| formula | symmetry | system | functional | remark | calculated E_gap [eV] | experiment |
|---|---|---|---|---|---|---|
| LiO3PuRb | P21/m | - | hybrid DFT (HSE06) | - | 2.67 | - |
| CaF6Re | R-3 | ε_biax = +2% in the (11-20) plane, all other strains zero | hybrid DFT (HSE06) | - | 4.04 | - |
| Cl2CrF4Rb2 | I4/mmm | - | r2SCAN+U | - | 1.20 | - |
| Ba3CuO9Pu2 | C2/m | - | hybrid DFT (HSE06) | - | 2.70 | - |
| AsSmTe | Pnma | - | hybrid DFT (HSE06) | 4f levels left out | 0.48 | - |
| BrI2Sc | C2/m | 1.5 GPa | DSH | - | 3.03 | - |
| AgAlSe3Zn | Cm | ordered Cm structure with 71% unlike-atom pairs | DFT (PBEsol) | - | 0.53 | - |
| W0.057Mo0.943Se2 | R3m | disordered solid solution | hybrid DFT (HSE06) | - | 1.42 | - |
| Br4CdV | C2/m | parallel magnetic moments | DFT (LDA) | - | 0.20 | - |
| CsI6PuSn | P312 | - | r2SCAN+rVV10 | - | 1.02 | - |
| α'-Sr2SiO4 | Pnma | - | hybrid DFT (HSE06) | - | 6.21 | - |
| AuIn2Bi | R3m | on the lattice of AgIn2Bi | DFT (PBEsol) | - | 0.00 | - |
| Ba5As2O2 | Ima2 | - | hybrid DFT (HSE06) | - | 1.74 | - |
| SeTe3Y8 | Amm2 | - | DFT (r2SCAN) | - | 0.00 | - |
| K3Mn2I2Cl5 | I4/mmm | - | hybrid DFT (HSE06) | - | 4.85 | - |
| Mg2Se2Sn3Te3 | Immm | (001) biaxial strain, ε = +0.75% | DFT (r2SCAN) | - | 0.55 | - |
| Mg2O8Ti3 | P63mc | - | DFT (r2SCAN) | - | 3.17 | - |
| AsCdNTh | R-3m | - | DFT (r2SCAN) | - | 0.78 | - |
| AlGa2N5Sc2 | R-3m | - | GW (G0W0 from r2SCAN) | - | 1.83 | - |
| C14H14N2O2S2 | P-1 | - | hybrid DFT (HSE06) | - | 3.95 | - |
| Al2Ta | P6422 | - | r2SCAN+SOC | - | 0.00 | - |
| As2BaCoO8 | R-3 | - | r2SCAN+U | - | 1.56 | - |
| Cl3F | Cmc21 | - | r2SCAN+rVV10 | - | 2.54 | - |
| BeMgSb4Si2 | I-4 | - | hybrid DFT (HSE06) | - | 1.16 | - |
| Cu2CoSiS4 | I-42m | - | hybrid DFT (HSE06) | - | 1.97 | - |
| LiPtScSi | F-43m | (001) biaxial strain, ε = -2% | DFT (r2SCAN) | - | 1.30 | - |
| As5Ga4In | I-4m2 | - | hybrid DFT (HSE06) | - | 0.98 | Ga0.8In0.2As (alloy, F-43m): band gap 1.13 eV (film, 300 K, direct; epitaxial single crystal on (100) GaAs, n = 1e17-1e18 cm-3, electroreflectance) |
| Ba3PPd | P21/c | - | hybrid DFT (HSE06) | - | 0.00 | - |
| YBiMg2O6 | R3 | - | DFT (r2SCAN) | - | 2.36 | - |
| As3CdO6Tl | R3 | - | vdW-DF | - | 2.38 | - |
| AlMnSi | I4mm | - | TPSSh | - | 1.49 | - |
| C10H8CoN8O2 | P-1 | - | hybrid DFT (HSE06) | - | 2.94 | - |